Simulation summary

formula; symmetry; functional; result
silicon; -; r2SCAN; "unit cell volume (8 atoms) 161.2 Å³; volume per atom 20.15 Å³"
NiCr2S4; C2/m, no. 12; r2SCAN+rVV10; unit cell volume (Z = 2) 222.2 Å³
LiScO2; P41212; PBEsol; "unit cell volume (Z = 4) 203.9 Å³; volume per atom 12.75 Å³"
Ta7W; R-3m, no. 166; EAM (force field); unit cell volume (hexagonal axes, Z = 3) 424.6 Å³